DFT results

Calculations on SrCaSeS in R3m with r2SCAN+rVV10 yield a per-axis rms displacement of Sr atoms from equilibrium at 298 K of 0.090 angstrom, a per-axis rms displacement of Ca atoms from equilibrium at 298 K of 0.094 angstrom, a per-axis rms displacement of Se atoms from equilibrium at 298 K of 0.090 angstrom and a per-axis rms displacement of S atoms from equilibrium at 298 K of 0.091 angstrom.
Calculations on the barium gallium aluminum telluride BaGaAlTe4 in P4/nbm, no. 125 with r2SCAN+rVV10 yield a per-axis rms displacement of Ba atoms from equilibrium at 298 K of 0.132 angstrom, a per-axis rms displacement of Ga atoms from equilibrium at 298 K of 0.120 angstrom, a per-axis rms displacement of Al atoms from equilibrium at 298 K of 0.117 angstrom and a per-axis rms displacement of Te atoms from equilibrium at 298 K of 0.120 angstrom.
With DFT (r2SCAN), we obtain for CoNi8 intermetallic in I4/mmm, no. 139 a per-axis rms displacement of Co atoms from equilibrium at 298 K of 0.063 angstrom and a per-axis rms displacement of Ni atoms from equilibrium at 298 K of 0.063 angstrom.
Calculations on LaBiCu2O2S2 in P4mm, no. 99 with DFT (r2SCAN) yield a per-axis rms displacement of La atoms from equilibrium at 298 K of 0.078 angstrom, a per-axis rms displacement of Bi atoms from equilibrium at 298 K of 0.085 angstrom, a per-axis rms displacement of Cu atoms from equilibrium at 298 K of 0.164 angstrom, a per-axis rms displacement of O atoms from equilibrium at 298 K of 0.086 angstrom and a per-axis rms displacement of S atoms from equilibrium at 298 K of 0.098 angstrom.
With DFT (r2SCAN), we obtain for the cobalt gold sulfide CoAuS2 in R-3m, no. 166 a per-axis rms displacement of Co atoms from equilibrium at 298 K of 0.063 angstrom, a per-axis rms displacement of Au atoms from equilibrium at 298 K of 0.112 angstrom and a per-axis rms displacement of S atoms from equilibrium at 298 K of 0.070 angstrom.
With DFT (r2SCAN), we obtain for Er2S3 (erbium(III) sulfide) in Pnma, no. 62 a per-axis rms displacement of Er atoms from equilibrium at 298 K of 0.078 angstrom and a per-axis rms displacement of S atoms from equilibrium at 298 K of 0.080 angstrom.
Calculations on the calcium magnesium selenide CaMg5Se6 in C2/m, no. 12 with DFT (r2SCAN) yield a per-axis rms displacement of Ca atoms from equilibrium at 298 K of 0.094 angstrom, a per-axis rms displacement of Mg atoms from equilibrium at 298 K of 0.110 angstrom and a per-axis rms displacement of Se atoms from equilibrium at 298 K of 0.090 angstrom.
Calculations on M-neodymium niobate with DFT (r2SCAN) yield a per-axis rms displacement of Nd atoms from equilibrium at 298 K of 0.068 angstrom, a per-axis rms displacement of Nb atoms from equilibrium at 298 K of 0.069 angstrom and a per-axis rms displacement of O atoms from equilibrium at 298 K of 0.090 angstrom.
With r2SCAN+rVV10, we obtain for Mg2Cd3Se5 in I-4m2 a per-axis rms displacement of Mg atoms from equilibrium at 298 K of 0.129 angstrom, a per-axis rms displacement of Cd atoms from equilibrium at 298 K of 0.141 angstrom and a per-axis rms displacement of Se atoms from equilibrium at 298 K of 0.122 angstrom.
Calculations on the calcium sulfide Ca6S5 in C2/m, no. 12 with r2SCAN+rVV10 yield a per-axis rms displacement of Ca atoms from equilibrium at 298 K of 0.094 angstrom and a per-axis rms displacement of S atoms from equilibrium at 298 K of 0.089 angstrom.
With DFT (r2SCAN), we obtain for CaPtGeO6 in P-31c, no. 163 a per-axis rms displacement of Ca atoms from equilibrium at 298 K of 0.083 angstrom, a per-axis rms displacement of Pt atoms from equilibrium at 298 K of 0.060 angstrom, a per-axis rms displacement of Ge atoms from equilibrium at 298 K of 0.070 angstrom and a per-axis rms displacement of O atoms from equilibrium at 298 K of 0.083 angstrom.
Calculations on the titanium germanide Ti5Ge4 in Pnma, no. 62 with DFT (r2SCAN) yield a per-axis rms displacement of Ti atoms from equilibrium at 298 K of 0.069 angstrom and a per-axis rms displacement of Ge atoms from equilibrium at 298 K of 0.069 angstrom.
With r2SCAN+rVV10, we obtain for the cesium zinc bromide Cs3ZnBr5 in I4/mcm, no. 140 a per-axis rms displacement of Cs atoms from equilibrium at 298 K of 0.173 angstrom, a per-axis rms displacement of Zn atoms from equilibrium at 298 K of 0.157 angstrom and a per-axis rms displacement of Br atoms from equilibrium at 298 K of 0.181 angstrom.
With r2SCAN+rVV10, we obtain for K2Pd3Se4 in Fddd a per-axis rms displacement of K atoms from equilibrium at 298 K of 0.185 angstrom.
With DFT (r2SCAN), we obtain for the iron aluminum boride FeAl2B2 in P4/mbm, no. 127 a per-axis rms displacement of Fe atoms from equilibrium at 298 K of 0.058 angstrom, a per-axis rms displacement of Al atoms from equilibrium at 298 K of 0.063 angstrom and a per-axis rms displacement of B atoms from equilibrium at 298 K of 0.064 angstrom.
Calculations on rock-salt sodium iodide with r2SCAN+rVV10 yield a per-axis rms displacement of Na atoms from equilibrium at 298 K of 0.175 angstrom and a per-axis rms displacement of I atoms from equilibrium at 298 K of 0.150 angstrom.